First-principles data

Y2ZrIr2 in Immm
functional: r²SCAN
volume of the unit cell: 222.1 Å³
number of atoms in the cell: 10

KSb₃O₄Br₂ in Amm2, orthorhombic
functional: r²SCAN
unit-cell volume: 392.0 Å³
number of formula units Z: 2

CsRbGe2F6 in Pm
functional: HSE
unit cell volume (10 atoms): 226.1 Å³
volume per atom: 22.61 Å³

cubic Na₃SbS₄
functional: GGA-PBEsol
volume of the conventional unit cell: 358.7 Å³
number of atoms in the cell: 16

MgCoC in P3m1, trigonal
functional: r²SCAN
cell volume V: 978.5 Å³
number of formula units Z: 24
volume per atom: 13.59 Å³

SrI₂ in Pbca, orthorhombic
functional: r2SCAN+rVV10
volume of the conventional unit cell: 988.6 Å³
number of formula units Z: 8

B3 BeSe
functional: r²SCAN
unit cell volume: 138.0 Å³
number of atoms in the cell: 8

CuGaAsCl in I2₁2₁2₁, orthorhombic
functional: GGA-PBE
unit-cell volume: 374.2 Å³
number of atoms in the cell: 16

Pb₃Ti₂SnO₉ in P4/mmm, tetragonal
functional: revPBE
cell volume V: 200.1 Å³
number of formula units Z: 1

Hf₅Sn₂S₁₂ in C2/m, monoclinic
functional: r2SCAN+rVV10
unit cell volume: 892.6 Å³
number of atoms in the cell: 38
volume per atom: 23.49 Å³

Cs2AgInCl6 double perovskite in Fm-3m
functional: vdW-DF2
unit cell volume: 1266 Å³
number of formula units Z: 4

Sr₂Ca₃Pt₂ in C2/m, monoclinic
functional: HSE
unit-cell volume: 450.3 Å³
number of atoms in the cell: 14

AgNiCu₂ in P4mm, tetragonal
functional: EAM (force field)
unit-cell volume (Z = 1): 53.36 Å³
volume per atom: 13.34 Å³

MgZn4O5 in Imm2
functional: GGA-PBE
unit-cell volume: 245.5 Å³
number of formula units Z: 2

rock-salt LaN
functional: GGA-PBEsol
unit-cell volume: 144.2 Å³
number of atoms in the cell: 8

ordered Hf₁.₅Zr₀.₅Ni₂GaSb in C2, monoclinic
functional: r²SCAN
conventional cell volume: 424.4 Å³
number of atoms in the cell: 24